[r2SCAN+rVV10] LiTl₃Np₂Te₆ (space group C2/m): highest spin moment in any atom-centred sphere = 3.35 μ_B
[r²SCAN] KEuP₄O₁₂ (space group P2₁): formation energy = -2.56 eV atom⁻¹
[GGA-PBEsol] ZnSiO3 (space group R-3c): lowest q = 0 optical phonon frequency ν_opt (minus sign if imaginary) = 83.46 cm^-1, average electronic part of the relative permittivity = 3.910, zero-frequency electronic refractive index (directional average) = 1.977, optical birefringence (extraordinary minus ordinary) = -0.033 [observed: ZnSiO3 (amorphous): refractive index 1.65 (at 589 nm)]
[r2SCAN+rVV10] Sr2USe4 (space group Pbam): Sr-site Vzz = 3.09 ×10²¹ V/m², asymmetry parameter η of the Sr EFG tensor = 0.93, abs(CQ) for Sr = 22.8 MHz, highest-frequency Sr NQR line = 3.52 MHz
[r²SCAN] CaO₃ (space group Aea2): density = 3.03 g/cc, decomposition energy ΔEd (compound minus competing phases) = 89 meV/atom, atomization energy per atom = 4.19 eV atom⁻¹
[r²SCAN] C14 ScFe₂ (space group P6₃/mmc): K0 = 112 GPa
[PET-OMat-S (machine-learned potential)] CdPb₃Sn₂S₆ (space group Pm), under 3 GPa pressure: average volume per atom = 24.2 A^3/atom
[r²SCAN] Hf2CO (space group R-3m): average volume per atom = 12.2 A^3/atom
[r2SCAN+U] MnFe(PO₄)₂ (space group Pmn2₁): phonon free energy Fph(50 K) = 92 meV/atom, phonon free energy Fph(100 K) = 91 meV/atom, phonon free energy Fph(200 K) = 84 meV/atom, phonon free energy Fph(298 K) = 71 meV/atom, phonon free energy Fph(600 K) = 1 meV/atom, phonon free energy Fph(1000 K) = -143 meV/atom
[optB86b-vdW] AgNi₅Te₈ (space group I4̄m2), neutral vacancy on the Ni sublattice (V_Ni) (6-fold site), 28-site supercell: mean density of states in a window of roughly ±0.4 eV centred on EF = 0.672 states/eV per atom
[r2SCAN+rVV10] YSc₂In₃Se₆ (space group C2/m): calculated minimum vertical band gap = 0.935 eV
[GGA-PBEsol] ZnHgSn₂P₃Sb (space group P1) (remark: doubtful: the gap is so narrow that the bands may be crossed or inverted): calculated bandgap = 0.04 eV
[r²SCAN] Nb2VMoSe6 (space group P6322): highest magnetic moment on any atom = 2.34 μ_B, μ_0M_s = 0.17 T, FM stabilisation energy against the most favourable competing order = 6 meV per magnetic atom
[r2SCAN shifted to the HSE06 gap] La₃WN₅ (space group I4/mcm): ordinary refractive index at 589 nm = 3.07, refractive index along the c axis at 589 nm = 3.20
[r2SCAN+rVV10] KB₅O₆(OH)₄·2H₂O (space group Aea2): energy above the convex hull = 6 meV/atom, atomization energy per atom = 5.19 eV atom⁻¹, density = 1.82 g/cc [observed: density 1.74 g/cm³ (santite)]
[r2SCAN+rVV10 with HSE06 band edges] rhombohedral SrCN₂(011̄2)/trigonal SnSe₂(0001) interface: VBO (SrCN₂ − SnSe₂) = 0.59 eV, CBO (SrCN₂ − SnSe₂) = 3.73 eV
[PET-OMAD-S (machine-learned potential)] Zr₂WNb₂C₅ (space group R3̄m): K0 = 266 GPa
[r²SCAN] zeolite Li-A(BW) (LiAlSiO₄·H₂O): phonon free energy Fph(50 K) = 136 meV/atom, phonon free energy Fph(100 K) = 135 meV/atom, phonon free energy Fph(200 K) = 129 meV/atom, phonon free energy Fph(298 K) = 117 meV/atom, phonon free energy Fph(600 K) = 54 meV/atom, phonon free energy Fph(1000 K) = -77 meV/atom
[r²SCAN] Fe₂Rh (space group I4/mmm): L* = 80, redness (a*) = 0.00, CIE 1976 b* coordinate = 0.00, chroma C* = 0.00
[r²SCAN] ZnMnSe₂ (space group P3m1): pressure derivative of the band gap = 49.4 meV/GPa, calculated volumetric deformation potential of the energy gap = -2.84 eV, calculated slope of the minimum direct gap vs. ln(V/V0) = -3.01 eV, d ln M/d ln V = 0.16, bulk modulus (K) = 57.5 GPa [observed: Zn0.5Mn0.5Se (alloy): bulk modulus 55 GPa (ultrasonic)]
[r2SCAN+U] Li₂GaMoO₄ (space group P2/c): density = 5.39 g/cc, decomposition energy ΔEd (compound minus competing phases) = 29 meV/atom
[r²SCAN] MgZn₂BeO₄ (space group I4̄2m): mean net atomic charge of Mg from Bader analysis = 1.73 e, mean net atomic charge of Zn from Bader analysis = 1.24 e, mean net atomic charge of Be from Bader analysis = 1.76 e, mean net atomic charge of O from Bader analysis = -1.50 e
[HSE] PtAgZn₆ (space group P6̄m2): average volume per atom = 14.8 A^3/atom
[r²SCAN] LaY₃PSbBi₂ (space group Pm): mean density of states in a window of roughly ±0.4 eV centred on EF = 0.150 states/eV per atom, maximum zone-centre vibrational frequency of the computational cell = 221.2 cm^-1, La₄PSbBi₂–Y₄PSbBi₂ mixing energy (P2/m endmembers as reference) = 5.827 meV/atom